Computed values

CuAuGa2 in Imm2, #44 was studied in r2SCAN, where its plasma frequency equals 5.97 eV, its rms Fermi velocity equals 9.25 ×10⁵ m/s, its resistivity times mean free path equals 13.8 ×10⁻¹⁶ Ω m², its lowest plasma frequency equals 5.48 eV, its highest plasma frequency equals 6.21 eV and its resistivity times mean free path along best axis equals 12.8 ×10⁻¹⁶ Ω m².
Mg3Au in P6_3cm, #185 was studied in r2SCAN, where its plasma frequency equals 5.13 eV, its rms Fermi velocity equals 8.72 ×10⁵ m/s, its resistivity times mean free path equals 17.4 ×10⁻¹⁶ Ω m², its lowest plasma frequency equals 4.38 eV, its highest plasma frequency equals 5.47 eV and its resistivity times mean free path along best axis equals 16.2 ×10⁻¹⁶ Ω m².
Within r2SCAN, MgFeIr6 in P4/mmm, #123 is found to have a plasma frequency of 4.50 eV, a rms Fermi velocity of 3.74 ×10⁵ m/s, a resistivity times mean free path of 10.4 ×10⁻¹⁶ Ω m², a lowest plasma frequency of 4.45 eV, a highest plasma frequency of 4.61 eV and a resistivity times mean free path along best axis of 10.0 ×10⁻¹⁶ Ω m².
Within r2SCAN, Ca2Cu3Al5 in Ibam, #72 is found to have a plasma frequency of 4.94 eV, a rms Fermi velocity of 6.56 ×10⁵ m/s, a resistivity times mean free path of 14.0 ×10⁻¹⁶ Ω m², a lowest plasma frequency of 4.57 eV, a highest plasma frequency of 5.30 eV and a resistivity times mean free path along best axis of 12.0 ×10⁻¹⁶ Ω m².
Ni9ZnSi2 in P4/mmm was studied in r2SCAN, where its plasma frequency equals 2.97 eV, its rms Fermi velocity equals 2.43 ×10⁵ m/s, its resistivity times mean free path equals 16.1 ×10⁻¹⁶ Ω m², its lowest plasma frequency equals 2.54 eV, its highest plasma frequency equals 3.16 eV and its resistivity times mean free path along best axis equals 14.7 ×10⁻¹⁶ Ω m².
AuGeSe3 in C2/m was studied in r²SCAN+rVV10, where its plasma frequency equals 2.50 eV, its rms Fermi velocity equals 3.91 ×10⁵ m/s, its resistivity times mean free path equals 32.5 ×10⁻¹⁶ Ω m², its lowest plasma frequency equals 0.71 eV, its highest plasma frequency equals 3.03 eV and its resistivity times mean free path along best axis equals 21.8 ×10⁻¹⁶ Ω m².
Within r2SCAN, Fe2Pd9Cu in P4/mmm, #123 is found to have a plasma frequency of 5.28 eV, a rms Fermi velocity of 4.52 ×10⁵ m/s, a resistivity times mean free path of 10.5 ×10⁻¹⁶ Ω m², a lowest plasma frequency of 5.05 eV, a highest plasma frequency of 5.39 eV and a resistivity times mean free path along best axis of 9.71 ×10⁻¹⁶ Ω m².
Within r2SCAN, SrLaC4 in C2/m, #12 is found to have a plasma frequency of 3.59 eV, a rms Fermi velocity of 6.87 ×10⁵ m/s, a resistivity times mean free path of 27.2 ×10⁻¹⁶ Ω m², a lowest plasma frequency of 2.63 eV, a highest plasma frequency of 4.25 eV and a resistivity times mean free path along best axis of 21.0 ×10⁻¹⁶ Ω m².
La4PdIn12 in Im-3m, #229 was studied in r2SCAN, where its plasma frequency equals 3.16 eV, its rms Fermi velocity equals 5.95 ×10⁵ m/s and its resistivity times mean free path equals 31.0 ×10⁻¹⁶ Ω m².
NbW6Mo5 in Immm was studied in r2SCAN, where its plasma frequency equals 6.19 eV, its rms Fermi velocity equals 7.45 ×10⁵ m/s, its resistivity times mean free path equals 10.4 ×10⁻¹⁶ Ω m², its lowest plasma frequency equals 5.91 eV, its highest plasma frequency equals 6.44 eV and its resistivity times mean free path along best axis equals 9.84 ×10⁻¹⁶ Ω m².
Ca3Cu2Zn3 in Cmcm, #63 was studied in r2SCAN, where its plasma frequency equals 3.69 eV, its rms Fermi velocity equals 4.12 ×10⁵ m/s, its resistivity times mean free path equals 16.6 ×10⁻¹⁶ Ω m², its lowest plasma frequency equals 2.41 eV, its highest plasma frequency equals 4.30 eV and its resistivity times mean free path along best axis equals 12.4 ×10⁻¹⁶ Ω m².
Within r2SCAN, LaPdAu2 in Cmcm, #63 is found to have a plasma frequency of 3.85 eV, a rms Fermi velocity of 5.97 ×10⁵ m/s, a resistivity times mean free path of 20.8 ×10⁻¹⁶ Ω m², a lowest plasma frequency of 2.91 eV, a highest plasma frequency of 4.33 eV and a resistivity times mean free path along best axis of 17.3 ×10⁻¹⁶ Ω m².
Within r2SCAN, La2AgAu in Pmc2_1, #26 is found to have a plasma frequency of 2.38 eV, a rms Fermi velocity of 3.24 ×10⁵ m/s, a resistivity times mean free path of 31.2 ×10⁻¹⁶ Ω m², a lowest plasma frequency of 2.17 eV, a highest plasma frequency of 2.49 eV and a resistivity times mean free path along best axis of 28.9 ×10⁻¹⁶ Ω m².
Within r2SCAN, MnCu4Au in F-43m is found to have a plasma frequency of 4.14 eV, a rms Fermi velocity of 4.78 ×10⁵ m/s and a resistivity times mean free path of 15.1 ×10⁻¹⁶ Ω m².
LaNiPdSbAs in P4/nmm was studied in r2SCAN, where its plasma frequency equals 3.57 eV, its rms Fermi velocity equals 5.01 ×10⁵ m/s, its resistivity times mean free path equals 20.5 ×10⁻¹⁶ Ω m², its lowest plasma frequency equals 3.29 eV, its highest plasma frequency equals 3.70 eV and its resistivity times mean free path along best axis equals 18.2 ×10⁻¹⁶ Ω m².
Ca3Ni2Ge2 in Pbcm, #57 was studied in r2SCAN, where its plasma frequency equals 2.18 eV, its rms Fermi velocity equals 3.17 ×10⁵ m/s, its resistivity times mean free path equals 35.0 ×10⁻¹⁶ Ω m², its lowest plasma frequency equals 0.88 eV, its highest plasma frequency equals 3.19 eV and its resistivity times mean free path along best axis equals 18.2 ×10⁻¹⁶ Ω m².